DFT results

ZnCr2O4 (space group Fd-3m)
functional: r²SCAN
crystal density: 5.39 g/cm^3
formation energy with respect to competing phases: -57 meV per atom
cohesion energy: 5.11 eV/atom
measured: density = 5.29 g/cm³ (298 K)

RbPbF3 (space group P21/c)
functional: r²SCAN
crystal density: 5.35 g/cm^3
formation energy with respect to competing phases: 35 meV per atom
cohesion energy: 3.90 eV/atom

TlCd2AuTe3 (space group P6_3/mmc)
functional: r²SCAN+rVV10
crystal density: 7.43 g/cm^3
formation energy with respect to competing phases: 89 meV per atom
cohesion energy: 2.63 eV/atom
D(E_F): 0.08 per eV per atom

Mn3FeSnAs (space group Pmm2)
functional: r²SCAN
crystal density: 6.98 g/cm^3
cohesion energy: 3.56 eV/atom
D(E_F): 0.42 per eV per atom

NaYS2 (space group C2/m)
functional: r²SCAN
crystal density: 3.28 g/cm^3
formation energy with respect to competing phases: 19 meV per atom
cohesion energy: 4.90 eV/atom

Co7Pd (space group P4/mmm)
functional: r²SCAN
crystal density: 9.35 g/cm^3
cohesion energy: 4.62 eV/atom
D(E_F): 0.96 per eV per atom

Cs3BiF6 (space group P2_1/c)
functional: r²SCAN
crystal density: 4.83 g/cm^3
cohesion energy: 3.79 eV/atom

Li3Si (space group Cm)
functional: GGA-PBE
crystal density: 1.27 g/cm^3
formation energy with respect to competing phases: 52 meV per atom
cohesion energy: 2.56 eV/atom
D(E_F): 0.32 per eV per atom

RbNb4O6 (space group P4/mmm)
functional: r²SCAN
crystal density: 6.38 g/cm^3
formation energy with respect to competing phases: -14 meV per atom
cohesion energy: 6.42 eV/atom
D(E_F): 0.27 per eV per atom

TlPb2InSe4 (space group Cmcm)
functional: r²SCAN+rVV10
crystal density: 7.20 g/cm^3
cohesion energy: 3.33 eV/atom

hexagonal TaB2
functional: GGA-PBEsol
crystal density: 12.42 g/cm^3
D(E_F): 0.32 per eV per atom
measured: density = 12.38 g/cm³

SiTeSe (space group Cc)
functional: r²SCAN+rVV10
crystal density: 4.40 g/cm^3
formation energy with respect to competing phases: 20 meV per atom
cohesion energy: 3.61 eV/atom

NbSiAs (space group P4/nmm)
functional: r²SCAN+rVV10
crystal density: 6.74 g/cm^3
formation energy with respect to competing phases: -74 meV per atom
cohesion energy: 5.56 eV/atom
D(E_F): 0.18 per eV per atom

Ti2CrFe4Be (space group P4/mmm)
functional: GGA-PBEsol
crystal density: 7.15 g/cm^3
D(E_F): 0.22 per eV per atom

C40 VSi2 (space group P6422)
functional: GGA-PBE
crystal density: 4.64 g/cm^3
formation energy with respect to competing phases: -151 meV per atom
cohesion energy: 5.32 eV/atom
D(E_F): 0.70 per eV per atom
measured: density = 4.7 g/cm³ (hexagonal)

TlAuCl4 (space group C2/c)
functional: r²SCAN+rVV10
crystal density: 5.56 g/cm^3
formation energy with respect to competing phases: -43 meV per atom
cohesion energy: 2.70 eV/atom